Simulation summary

Calculations on LaFeSiH (P4/nmm) with GGA-PBEsol yield a total magnetic moment per formula unit of 0.00 μB.
With r²SCAN, we obtain for NaTaO3 (R3c) a total magnetic moment per formula unit of 0.00 μB.
Calculations on KIO4 (I41/a) with r²SCAN yield a total magnetic moment per formula unit of 0.00 μB.
With r²SCAN, we obtain for La6Au2N (P21/c) (remark: the magnetic order is undecided) a total magnetic moment per formula unit of 0.65 μB.
With r²SCAN+rVV10, we obtain for K2TiTeO6 (P-31c) a total magnetic moment per formula unit of 0.00 μB.
Calculations on Pd3S4 (R-3m) with r²SCAN+rVV10 yield a total magnetic moment per formula unit of 0.00 μB.
Calculations on Ag4Au2Bi (Cmcm) with r²SCAN yield a total magnetic moment per formula unit of 0.00 μB.
With GGA-PBE, we obtain for La3RuAl2O9 (P4/mmm) (remark: doubtful) a total magnetic moment per formula unit of 0.30 μB.
Calculations on Fe5PtPd3Ni (P4mm) with SOGGA (remark: another spin order may be lower) yield a total magnetic moment per formula unit of 16.31 μB.
With r²SCAN+rVV10, we obtain for AgV4Te8 (F-43m) a total magnetic moment per formula unit of 6.98 μB.
With r²SCAN+U, we obtain for Ac3CoO6 (Cmc21) (remark: the magnetic order is undecided) a total magnetic moment per formula unit of 4.0 μB.
With r²SCAN, we obtain for ScPtCd (P-62m) a total magnetic moment per formula unit of 0.00 μB.
Calculations on Li2MnGeO4 (Pmn21) with r²SCAN+U yield a total magnetic moment per formula unit of 0.00 μB.
Calculations on Ba2MnSi3 (Fmmm) with GGA-PBEsol (remark: another spin order may be lower) yield a total magnetic moment per formula unit of 3.79 μB.
With r²SCAN, we obtain for CaRhPdSi (Cmcm) a total magnetic moment per formula unit of 0.00 μB.
Calculations on TlBa16Cu31O32 (C2/m) with HSE06 yield a total magnetic moment per formula unit of 0.00 μB.
With HSE06, we obtain for GeCrTe3 (R-3) a total magnetic moment per formula unit of 3.0 μB.
Calculations on germanium monoarsenide (P2/m) with optB86b-vdW yield a total magnetic moment per formula unit of 0.00 μB.
Calculations on Sr2CrWO6 (C2/m) with r²SCANh (remark: the magnetic order is undecided) yield a total magnetic moment per formula unit of 2.0 μB.
Calculations on AgMn2AlO4 (I-42m) with mBEEF (remark: not the ground state) yield a total magnetic moment per formula unit of 10.0 μB.
Calculations on ScHf2Ti6N11 (P-1) with r²SCAN yield a total magnetic moment per formula unit of 0.00 μB.
Calculations on YCrO3 (Pnma) with r²SCAN+U yield a total magnetic moment per formula unit of 0.00 μB.
With r²SCAN+U, we obtain for Co3Al2Si3O12 (Ia-3d) a total magnetic moment per formula unit of 0.00 μB.
Calculations on stannite-type Cu2MnGeTe4 with r²SCAN+rVV10 yield a total magnetic moment per formula unit of 0.00 μB.